First-principles data

* amorphous H30B29N21Si20 at 1.978 g/cm³: r2SCAN+rVV10 (remark: a learned potential made the glass; this method failed its lab check; its conductivities tend to be low) thermal conductivity at 600 K from Allen-Feldman theory 0.861 W m-1 K-1
* amorphous Ge32Se44S24: r2SCAN+rVV10 (remark: a learned potential made the glass; this method failed its lab check; its conductivities tend to be low) thermal conductivity at 600 K from Allen-Feldman theory 0.162 W m-1 K-1
* amorphous Hf68Zr17Al10Si5 oxynitride with 20% N: r2SCAN+rVV10 (remark: a learned potential made the glass; this method failed its lab check; its conductivities tend to be low) thermal conductivity at 600 K from Allen-Feldman theory 0.972 W m-1 K-1
* amorphous Te0.8In0.2: r2SCAN+rVV10 (remark: a learned potential made the glass; this method failed its lab check; its conductivities tend to be low) thermal conductivity at 600 K from Allen-Feldman theory 0.130 W m-1 K-1